When Cd2HgSeTe2 in Imm2 (cell parameters taken from Pb2HgSeTe2) is calculated with r2SCAN, the calculated bandgap is 0.0 eV. We ran HSE06 on Bi2SO5 in P1 (at a pressure of 7.5 GPa) and found that its calculated bandgap is 3.1 eV. We ran HSE06 on KNaAuSb in Pmmn and found that its calculated bandgap is 1.1 eV. We ran r2SCAN+SOC on Hf2N in P42/mnm and found that its calculated bandgap is 0.0 eV.